Computed values

Within r2SCAN, F12 O1 Tl2 Zr3 [R-3m] is found to have a quadrupole coupling size (O) of 0.034 MHz and a highest NQR line (O) of 0.010 MHz.

A Pt vacancy in thallium platinum selenide (TlPt2Se3) [P-3m1] (site 3e at 0.5 0 0) was studied in r2SCAN with HSE06 band edges (remark: further charges may be stable), where its transition level above valence band (+2/0) equals 0.03 eV, its transition level below conduction band (+2/0) equals 0.96 eV, its transition level above valence band (0/-2) equals 0.14 eV and its transition level below conduction band (0/-2) equals 0.84 eV.